According to r2SCAN, tetragonal Ga₈Fe₁₇Ta₇ (space group I4mm, tetragonal) has a volume of the unit cell (Z = 2) of 844.8 Å³.

At the rev-vdW-DF2 level, trigonal GeO₂ (space group P-31m, trigonal) shows a volume of the unit cell (Z = 4) of 199.4 Å³.

According to r2SCAN+rVV10, monoclinic PtMgSc₃P₅ (space group P2₁/m, monoclinic) has a volume of the unit cell of 360.8 Å³ and a number of formula units Z of 2.

According to r2SCAN+rVV10, monoclinic Hg₂O (space group P2/c, monoclinic) has a volume of the unit cell (6 atoms) of 110.8 Å³.